We ran r²SCAN+rVV10 on KBiIn2Cl6 [R3] and found that its average electron effective mass is 1.20 m₀.
When LiRhSe2 [R3m] is calculated with GGA-PBEsol, the average electron effective mass is 0.48 m₀.
We ran r²SCAN+rVV10 on K3USn2S6 [C2/m] and found that its average electron effective mass is 13.00 m₀.
We ran r²SCAN+rVV10 on LiBa2CuAs2 [P-6m2] and found that its average electron effective mass is 0.64 m₀.
When ordered AlSe0.75S0.25 [P3m1] is calculated with LDA, the average electron effective mass is 0.64 m₀.
When Ba2GdMoO6 [C2/m] is calculated with r²SCAN+U, the average electron effective mass is 0.82 m₀.
When ordered CsK1.5Na0.5H2Br [Amm2] is calculated with WC, the average electron effective mass is 0.52 m₀.
When Al3Ga3P4As2 [P3m1] is calculated with LDA, the average electron effective mass is 0.35 m₀.